r2SCAN+U predicts that VLaO2F (Pnma) has a formation energy per atom of -3.25 eV atom⁻¹.

MS2 predicts that VZrTaN3 (P3) (remark: doubtful: it includes the strain energy of another functional's geometry) has a formation energy per atom of -1.23 eV atom⁻¹.

r²SCAN gives TiW2O8 (C2/c) a formation energy per atom of -2.48 eV atom⁻¹.

HSE06 gives Hf3BN (R3m) (remark: doubtful: it includes the strain energy of another functional's geometry) a formation energy per atom of -0.93 eV atom⁻¹.